compound, symmetry, functional, result
Sr2CoMoO6, P-1, r2SCAN+U, magnitude of the Co quadrupole coupling constant 104 MHz; highest NQR transition frequency for Co 22.1 MHz; V_zz(Mo) 0.90 ×10²¹ V/m²; η of the EFG at Mo 0.19; magnitude of the Mo quadrupole coupling constant 0.480 MHz; highest NQR transition frequency for Mo 0.143 MHz
LiTiBr₄, P2/m, r2SCAN+U+rVV10, magnitude of the Ti quadrupole coupling constant 30.3 MHz; highest NQR transition frequency for Ti 6.49 MHz
TbBi2O4I, P4/mmm, r2SCAN, magnitude of the O quadrupole coupling constant 4.17 MHz; highest NQR transition frequency for O 1.14 MHz; V_zz(I) 13.4 ×10²¹ V/m²; η of the EFG at I 0.00; magnitude of the I quadrupole coupling constant 223 MHz; highest NQR transition frequency for I 66.8 MHz
Cs₂PuI₂Cl₄, C2/m, r2SCAN+U, magnitude of the I quadrupole coupling constant 309 MHz; highest NQR transition frequency for I 92.6 MHz; V_zz(Cl) 3.89 ×10²¹ V/m²; η of the EFG at Cl 0.11; magnitude of the Cl quadrupole coupling constant 7.68 MHz; highest NQR transition frequency for Cl 3.85 MHz
InCrVCl6, P312, r2SCAN+U+rVV10, magnitude of the Cr quadrupole coupling constant 0.978 MHz; highest NQR transition frequency for Cr 0.489 MHz; V_zz(V) 0.57 ×10²¹ V/m²; η of the EFG at V 0.00; magnitude of the V quadrupole coupling constant 0.720 MHz; highest NQR transition frequency for V 0.154 MHz
CuMgScS₃, P2₁/m, r2SCAN, magnitude of the Mg quadrupole coupling constant 4.01 MHz; highest NQR transition frequency for Mg 1.13 MHz; V_zz(Sc) 0.61 ×10²¹ V/m²; η of the EFG at Sc 0.07; magnitude of the Sc quadrupole coupling constant 3.24 MHz; highest NQR transition frequency for Sc 0.695 MHz
CrZn₆, Fm3̄m, r2SCAN, magnitude of the Zn quadrupole coupling constant 22.1 MHz; highest NQR transition frequency for Zn 6.37 MHz
Sr₂Ag₄Zn₃Al, P4̄m2, r2SCAN, magnitude of the Al quadrupole coupling constant 3.85 MHz; highest NQR transition frequency for Al 1.15 MHz